Calculated properties

With r2SCAN+D3(BJ), we obtain for YIn2BiTe6 in Cm, No. 8 a conventional cell volume (20 atoms) of 673.9 Å³ and a volume per atom of 33.70 Å³.
Calculations on AgO in P42/mmc, No. 131 with r2SCAN+rVV10 yield a conventional cell volume (Z = 2) of 57.24 Å³ and a volume per atom of 14.31 Å³.
With r²SCAN, we obtain for Rh3LaSi2 in P6/mmm, No. 191 a conventional cell volume (6 atoms) of 99.66 Å³ and a volume per atom of 16.61 Å³.
With r²SCAN, we obtain for SiGe2C in P-6m2, No. 187 a conventional cell volume of 127.8 Å³ and a number of formula units Z of 2.
With GGA-PBEsol, we obtain for Hg2Mg4S3Se3 in P3m1 a conventional cell volume (Z = 1) of 302.4 Å³.
With GGA-PBE, we obtain for GaInSc2N4 in Cmmm, No. 65 a conventional cell volume (16 atoms) of 185.0 Å³ and a volume per atom of 11.57 Å³.
Calculations on pyrite PtP2 with PET-MAD-S 1.6 (machine-learned potential) yield a conventional cell volume (12 atoms) of 188.3 Å³ and a volume per atom of 15.69 Å³.
Calculations on AlB2P2As in I-4m2 with GGA-PBE yield a conventional cell volume of 184.0 Å³, a number of atoms in the cell of 12 and a volume per atom of 15.33 Å³.
With PET-MAD-S 1.6 (machine-learned potential), we obtain for PbHf2C MAX phase a conventional cell volume of 143.0 Å³ and a number of atoms in the cell of 8.
Calculations on CSi5 in Cmc21 with PET-OMAD-S (machine-learned potential) yield a conventional cell volume (24 atoms) of 424.1 Å³.
With r²SCAN, we obtain for VPd4Pt in P2/m a conventional cell volume (Z = 1) of 88.56 Å³ and a volume per atom of 14.76 Å³.
Calculations on beta-VO(PO4) in Pnma with r2SCAN+U yield a conventional cell volume (28 atoms) of 333.2 Å³.